ordered Zr₂FePtSb₀.₅As₁.₅ (C2), under biaxial strain of -4.5% in the (100) plane, other dimensions fixed; HSE; calculated minimum direct energy gap: 2.212 eV
amorphous Al67Ta33 oxide; r²SCAN (remark: a learned potential made the glass); static k value: 10.488
PuAu2Zn3 (P6/mmm); r²SCAN; L* value: 82; CIE 1976 a* coordinate: 2; CIELAB b*: 8; CIELAB chroma C*: 8
CdPb₆Se₇ (I4/mmm); r²SCAN; heat of formation: -0.67 eV atom⁻¹
Ir2InGa2 (P4/mbm); r²SCAN; single-crystal elastic constant C11: 258 GPa; single-crystal elastic constant C12: 168 GPa; single-crystal elastic constant C13: 117 GPa; single-crystal elastic constant C33: 300 GPa; single-crystal elastic constant C44: 46.0 GPa; single-crystal elastic constant C66: 47.2 GPa
MnCeCsSe₃ (Cmcm); r²SCAN+rVV10; convex hull distance ΔE_hull: 6 meV atom⁻¹; cohesive energy of the solid: 4.46 eV atom⁻¹; density ρ: 4.85 g/cm^3
GaAs (gallium arsenide), gallium vacancy defect paired with a tellurium atom occupying an arsenic lattice site (Vac_Ga–Te_As); r²SCAN; (1−/2−) CTL above the VBM: 0.34 eV
PbSe(111)/trigonal Si₃N₄(10-10) interface; r²SCAN+rVV10 with HSE06 band edges; band offset VBM(PbSe) − VBM(Si₃N₄): 1.33 eV; band offset CBM(PbSe) − CBM(Si₃N₄): -4.50 eV